Formula, Space group, System, Method, Result
strontium gallium niobium oxide (Sr2GaNbO6), I4/m, "(101) facet, terminated by half a plane of Ga over O", r2SCAN, outward relaxation of surface Ga atoms relative to the slab center -0.63 angstrom
lead copper bromide (Pb5CuBr12), C2/m, -, r2SCAN+U+rVV10, distance to the convex hull 59 meV per atom; crystallographic density D_x 5.68 g/cm³; E_form (SOC) -0.818 eV/atom